First-principles data

formula & space group & method & result \\
\hline
Sc$_{2}$Ni$_{3}$Si$_{4}$ & Cmce & r²SCAN & interband ε$_{2}$ at 0.5 eV 73; interband ε$_{2}$ at 0.75 eV 38; interband ε$_{2}$ at 1 eV 32; interband ε$_{2}$ at 1.25 eV 30; interband ε$_{2}$ at 1.5 eV 26; interband ε$_{2}$ at 2 eV 19 \\
Cu3Au-type MnPt$_{3}$ & - & PBEsol & plasma frequency of the majority-spin carriers 5.1 eV; N(E$_{F}$) for majority spin 0.46 per eV per atom; λ (majority spin) 0.27; majority-spin transport electron-phonon coupling constant 0.25; Drude plasma energy ħω_p in the minority-spin channel 3.5 eV; density of states at the Fermi energy in the minority spin channel 0.31 per eV per atom \\
BaPaNbO$_{6}$ & P$\bar{3}$1c & r2SCAN shifted to the HSE06 gap & refractive index at 589 nm (E ⊥ c) 2.06; n$_{c}$(589 nm) 1.89 \\
C10H18O10Sr & P-1 & HSE06 & theoretical E$_{gap}$ 6.45 eV \\